| Compound | Space group | Method | Result |
|---|---|---|---|
| Ag3TaSb2O9 | P-3m1 | LDA | volume of the unit cell 177.3 Å³; number of atoms in the cell 15; volume per atom 11.82 Å³ |
| In₃WTe₂ | I4/mmm | HSE06 | volume of the unit cell (12 atoms) 348.8 Å³ |